Calculated properties

r2SCAN+U shifted to the HSE06 gap gives CoPtTaO6 (#102) a refractive index perpendicular to the c axis at 589 nm of 2.57 and a real part of the refractive index for E ∥ c at 589 nm of 2.73.
r2SCAN+rVV10 shifted to the HSE06 gap predicts that GdHI2 (#194) has a refractive index perpendicular to the c axis at 589 nm of 2.33 and a real part of the refractive index for E ∥ c at 589 nm of 2.31.
r2SCAN+rVV10 shifted to the HSE06 gap gives Ba4In2Te2Se5 (#127) a refractive index perpendicular to the c axis at 589 nm of 2.67 and a real part of the refractive index for E ∥ c at 589 nm of 2.80.
r2SCAN+rVV10 shifted to the HSE06 gap gives C9H14N4O3 (#7) a n (λ = 589 nm, E at 30° to a) of 1.60, a real part of the refractive index for E ∥ b at 589 nm of 1.69 and a refractive index at 589 nm at 56° to the c axis of 1.71.
r2SCAN+U shifted to the HSE06 gap gives NaLiWCl6 (#163) a refractive index perpendicular to the c axis at 589 nm of 2.01 and a real part of the refractive index for E ∥ c at 589 nm of 2.00.
r2SCAN shifted to the HSE06 gap predicts that Al3Np(BO3)4 (#5) has a n (λ = 589 nm, E at 47° to a) of 1.71, a refractive index at 589 nm at 24° to the c axis of 1.77 and a real part of the refractive index for E ∥ b at 589 nm of 1.79.
r2SCAN+U shifted to the HSE06 gap gives LiUIBr4 (C2/m) a n (λ = 589 nm, E at 8° to a) of 1.80, a real part of the refractive index for E ∥ b at 589 nm of 1.83 and a refractive index at 589 nm for light polarized nearly perpendicular to the ab plane of 1.86.
r2SCAN+rVV10 shifted to the HSE06 gap predicts that sodium lanthanum disulfide (NaLaS2) (#166) has a refractive index perpendicular to the c axis at 589 nm of 2.38 and a real part of the refractive index for E ∥ c at 589 nm of 2.24.
r2SCAN+rVV10 shifted to the HSE06 gap predicts that C13H11ClO3 (P21) has a principal refractive index at 589 nm (axis close to the bc-plane normal) of 1.82, a refractive index at 589 nm at 6° to the c axis of 1.99 and a real part of the refractive index for E ∥ b at 589 nm of 2.04.
r2SCAN+rVV10 shifted to the HSE06 gap predicts that NH4HF2 (#53) has a RI at 589 nm (along a) of 1.40, a real part of the refractive index for E ∥ b at 589 nm of 1.38 and a real part of the refractive index for E ∥ c at 589 nm of 1.40. In experiments on it, the refractive index is 1.39 (solid, at 589 nm).
r2SCAN shifted to the HSE06 gap gives Na3Sc2SbS6 (#12) a refractive index at 589 nm normal to the ab plane of 2.50, a RI at 589 nm (along a) of 2.91 and a real part of the refractive index for E ∥ b at 589 nm of 2.92.
r2SCAN shifted to the HSE06 gap predicts that Sr2GdBiO6 (#14) has a refractive index at 589 nm normal to the ab plane of 2.05, a real part of the refractive index for E ∥ b at 589 nm of 2.06 and a RI at 589 nm (along a) of 2.06.
r2SCAN shifted to the HSE06 gap predicts that Rb3Ag2F9 (P-3m1) has a refractive index perpendicular to the c axis at 589 nm of 2.28 and a real part of the refractive index for E ∥ c at 589 nm of 2.21.
r2SCAN+rVV10 shifted to the HSE06 gap predicts that C15H17ClN2 (#2) has a refractive index at 589 nm at 16° to the c axis of 1.63, a RI at 589 nm (vibration direction 31° from b) of 1.80 and a n (λ = 589 nm, E at 48° to a) of 1.85.
r2SCAN shifted to the HSE06 gap gives BaSr2OsO6(O2) (#10) a refractive index at 589 nm for light polarized nearly perpendicular to the ab plane of 2.50, a real part of the refractive index for E ∥ b at 589 nm of 2.45 and a n (λ = 589 nm, E at 3° to a) of 2.97.
r2SCAN shifted to the HSE06 gap gives HgAlF5 (#71) a RI at 589 nm (along a) of 1.51, a real part of the refractive index for E ∥ b at 589 nm of 1.49 and a real part of the refractive index for E ∥ c at 589 nm of 1.51.
r2SCAN+rVV10 shifted to the HSE06 gap predicts that K2AgVS4 (Fddd) has a RI at 589 nm (along a) of 2.64, a real part of the refractive index for E ∥ b at 589 nm of 2.54 and a real part of the refractive index for E ∥ c at 589 nm of 2.46.
r2SCAN+rVV10 shifted to the HSE06 gap predicts that WOTe7Cl5 (Pcca) has a RI at 589 nm (along a) of 3.45, a real part of the refractive index for E ∥ b at 589 nm of 3.27 and a real part of the refractive index for E ∥ c at 589 nm of 3.80.
r2SCAN+rVV10 shifted to the HSE06 gap predicts that molybdenum tetrafluoride oxide (MoOF4) (#14) has a real part of the refractive index for E ∥ b at 589 nm of 1.73, a n (λ = 589 nm, E at 5° to a) of 1.74 and a refractive index at 589 nm for light polarized nearly perpendicular to the ab plane of 1.79.
r2SCAN+rVV10 shifted to the HSE06 gap gives Hg11Ga4As4Br16 (C2/m) a real part of the refractive index for E ∥ b at 589 nm of 2.32, a RI at 589 nm (along a) of 2.39 and a refractive index at 589 nm normal to the ab plane of 3.23.
r2SCAN+rVV10 shifted to the HSE06 gap gives ordered MgSe0.75S0.25 (#31) a RI at 589 nm (along a) of 2.13, a real part of the refractive index for E ∥ b at 589 nm of 2.13 and a real part of the refractive index for E ∥ c at 589 nm of 2.15.
r2SCAN+rVV10 shifted to the HSE06 gap predicts that CaMgAsBr (#166) has a refractive index perpendicular to the c axis at 589 nm of 2.50 and a real part of the refractive index for E ∥ c at 589 nm of 2.44.
r2SCAN shifted to the HSE06 gap gives Al6Ge5 (R-3c) a refractive index perpendicular to the c axis at 589 nm of 6.54 and a real part of the refractive index for E ∥ c at 589 nm of 6.77.
r2SCAN+U shifted to the HSE06 gap gives CrTa2O5N (#31) a RI at 589 nm (along a) of 2.64, a real part of the refractive index for E ∥ b at 589 nm of 2.38 and a real part of the refractive index for E ∥ c at 589 nm of 2.35.